Calculated properties

Compound & Symmetry & Case & Theory & Result \\
\hline
BN & F-43m & Mg on B's site & DFT (r2SCAN) & transition level above valence band (+1/0) -0.09 eV; transition level above valence band (0/-1) 0.38 eV \\
TiVSiC₃ & #156 & at 1.5 GPa & PET-OMat-S (machine-learned potential) & lowest optical phonon at the zone centre (negative if imaginary) 99.21 cm⁻¹ \\
MgSbSe2Br & C2/m & - & r²SCAN0 & calculated smallest direct gap 3.084 eV \\
PdLaSbO₆ & #149 & conduction electrons & HSE06 + spin-orbit coupling & Seebeck coefficient at 300 K (doping 1e+18 per cm³) -660 μV/K; Seebeck coefficient at 300 K (doping 1e+19 per cm³) -462 μV/K; Seebeck coefficient at 300 K (doping 1e+20 per cm³) -272 μV/K; Seebeck coefficient at 300 K (doping 1e+21 per cm³) -116 μV/K \\